crystal  space group  functional  density of states at the Fermi level [per eV per atom]
TiNb3Cu2  P4mm, tetragonal  DFT (r2SCAN)  0.833
HfAu4  I4/m, tetragonal  DFT (r2SCAN)  0.251
Ti2Mo3S10  P3m1  DFT (r2SCAN)  0.11
TiRePdAl  F-43m, cubic  DFT (r2SCAN)  0.13
NdRu2P2  I4/mmm, tetragonal  DFT (r2SCAN)  0.381
YSe (yttrium monoselenide)  P63/mmc, hexagonal  DFT (r2SCAN)  0.228
A15 niobium-tin  -  DFT (r2SCAN)  1.45